DFT results

* CaGa₂S₄ (P2₁/c): r2SCAN shifted to the HSE06 gap long-wavelength refractive index 2.22, electronic dielectric constant 4.94, refractive index at 589 nm 2.31, long-wavelength birefringence 0.047, Δn at 589 nm 0.049, Abbe's number 21
* C₁₀H₁₈O₄Pb (P1̄): r2SCAN shifted to the HSE06 gap + SOC long-wavelength refractive index 1.66, electronic dielectric constant 2.77, refractive index at 589 nm 1.69, long-wavelength birefringence 0.040, Δn at 589 nm 0.043, Abbe's number 42
* CsAgCeBr6 (P-31c): r2SCAN+rVV10 shifted to the HSE06 gap long-wavelength refractive index 1.89, electronic dielectric constant 3.59, refractive index at 589 nm 2.81, long-wavelength birefringence 0.099, Δn at 589 nm 0.971, direct absorption onset at α = 1 μm⁻¹ 2.01 eV
* Li₃Y₂AlS₆ (C2/m): r2SCAN shifted to the HSE06 gap long-wavelength refractive index 2.33, electronic dielectric constant 5.43, refractive index at 589 nm 2.45, long-wavelength birefringence 0.112, Δn at 589 nm 0.145, Abbe's number 15
* CrZrF₆ (I4/mmm): r2SCAN+U shifted to the HSE06 gap long-wavelength refractive index 1.44, electronic dielectric constant 2.07, refractive index at 589 nm 1.45, long-wavelength birefringence 0.016, Δn at 589 nm 0.017, Abbe's number 52
* Zn₂FeNpO₆ (P1̄): r2SCAN+U shifted to the HSE06 gap long-wavelength refractive index 2.19, electronic dielectric constant 4.81, refractive index at 589 nm 2.28, long-wavelength birefringence 0.118, Δn at 589 nm 0.142, direct absorption onset at α = 1 μm⁻¹ 3.23 eV
* MnTiO₄ (P2/c): r2SCAN+U shifted to the HSE06 gap long-wavelength refractive index 2.60, electronic dielectric constant 6.78, refractive index at 589 nm 2.79, long-wavelength birefringence 0.132, Δn at 589 nm 0.169, Abbe's number 10
* Cs2PbGeBr6 (Fm-3m): r2SCAN shifted to the HSE06 gap + SOC long-wavelength refractive index 2.42, electronic dielectric constant 5.85, refractive index at 589 nm 2.76, direct absorption onset at α = 1 μm⁻¹ 0.86 eV, theoretical absorption onset energy minus bandgap 0.14 eV, direct absorption onset at α = 10 μm⁻¹ 2.12 eV
* C10H16N2S4 (P-1): r2SCAN+rVV10 shifted to the HSE06 gap long-wavelength refractive index 1.85, electronic dielectric constant 3.42, refractive index at 589 nm 1.90, long-wavelength birefringence 0.189, Δn at 589 nm 0.219, Abbe's number 23
* NiCr₂Ti₃(PO₄)₆ (P1): r2SCAN+U shifted to the HSE06 gap long-wavelength refractive index 1.85, electronic dielectric constant 3.41, refractive index at 589 nm 1.82, long-wavelength birefringence 0.071, Δn at 589 nm 0.273, direct absorption onset at α = 1 μm⁻¹ 1.93 eV
* ordered Ba₀.₂₅Ca₀.₇₅S (P4/mmm): r2SCAN+rVV10 shifted to the HSE06 gap long-wavelength refractive index 2.13, electronic dielectric constant 4.54, refractive index at 589 nm 2.22, long-wavelength birefringence 0.003, Δn at 589 nm 0.005, Abbe's number 17
* CsTlSiS₃ (P1̄): r2SCAN+rVV10 shifted to the HSE06 gap long-wavelength refractive index 2.18, electronic dielectric constant 4.75, refractive index at 589 nm 2.29, long-wavelength birefringence 0.148, Δn at 589 nm 0.170, Abbe's number 15
* CuFeBr₄ (C222₁): r2SCAN+U+rVV10 shifted to the HSE06 gap long-wavelength refractive index 2.26, electronic dielectric constant 5.11, refractive index at 589 nm 2.98, long-wavelength birefringence 0.094, Δn at 589 nm 0.036, direct absorption onset at α = 1 μm⁻¹ 2.02 eV
* CdFe₂I₆Cl₂ (P3̄): r2SCAN+U+rVV10 shifted to the HSE06 gap long-wavelength refractive index 2.16, electronic dielectric constant 4.68, refractive index at 589 nm 2.53, long-wavelength birefringence 0.130, Δn at 589 nm 0.308, direct absorption onset at α = 1 μm⁻¹ 2.28 eV
* ordered Cs₀.₅Na₀.₅GaCl₄ (R3̄): r2SCAN+rVV10 shifted to the HSE06 gap long-wavelength refractive index 1.68, electronic dielectric constant 2.82, refractive index at 589 nm 1.70, long-wavelength birefringence 0.008, Δn at 589 nm 0.008, Abbe's number 46
* Na₃PtF₇ (Cm): r2SCAN shifted to the HSE06 gap long-wavelength refractive index 1.52, electronic dielectric constant 2.30, refractive index at 589 nm 1.53, long-wavelength birefringence 0.065, Δn at 589 nm 0.071, Abbe's number 42
* EuCu₂SiS₄ (I4̄2m): r2SCAN shifted to the HSE06 gap long-wavelength refractive index 2.48, electronic dielectric constant 6.13, refractive index at 589 nm 2.64, long-wavelength birefringence 0.172, Δn at 589 nm 0.208, direct absorption onset at α = 1 μm⁻¹ 2.60 eV
* ZrO₂ (Pnma): r2SCAN shifted to the HSE06 gap long-wavelength refractive index 2.02, electronic dielectric constant 4.07, refractive index at 589 nm 2.06, long-wavelength birefringence 0.152, Δn at 589 nm 0.159, Abbe's number 37; vs expt.: ZrO2 (baddeleyite, P21/c): size of the birefringence = 0.07 (greatest minus least index); ZrO2 (phase not stated): refractive index = 2.05, electronic permittivity = 4.8 (refractive index squared)
* AgScZrSe₄ (Imma): r2SCAN+rVV10 shifted to the HSE06 gap long-wavelength refractive index 3.06, electronic dielectric constant 9.34, refractive index at 589 nm 3.65, long-wavelength birefringence 0.052, Δn at 589 nm 0.327, direct absorption onset at α = 1 μm⁻¹ 1.04 eV
* FrY(CO₃)₂ (C2/c): r2SCAN shifted to the HSE06 gap long-wavelength refractive index 1.69, electronic dielectric constant 2.86, refractive index at 589 nm 1.71, long-wavelength birefringence 0.082, Δn at 589 nm 0.086, Abbe's number 60
* SrMgCo(PO₄)₂ (P1̄): r2SCAN+U shifted to the HSE06 gap long-wavelength refractive index 1.67, electronic dielectric constant 2.80, refractive index at 589 nm 1.69, long-wavelength birefringence 0.026, Δn at 589 nm 0.029, Abbe's number 67
* Ruddlesden-Popper SrLa₂Al₂O₇: r2SCAN shifted to the HSE06 gap long-wavelength refractive index 1.95, electronic dielectric constant 3.82, refractive index at 589 nm 1.98, long-wavelength birefringence 0.025, Δn at 589 nm 0.026, Abbe's number 48
* Li₂TiOS₂ (P2₁/c): r2SCAN shifted to the HSE06 gap long-wavelength refractive index 2.23, electronic dielectric constant 4.98, refractive index at 589 nm 2.36, long-wavelength birefringence 0.292, Δn at 589 nm 0.381, Abbe's number 12
* C4H6O2N2 (P21/c): r2SCAN+rVV10 shifted to the HSE06 gap long-wavelength refractive index 1.69, electronic dielectric constant 2.84, refractive index at 589 nm 1.71, long-wavelength birefringence 0.298, Δn at 589 nm 0.321, Abbe's number 47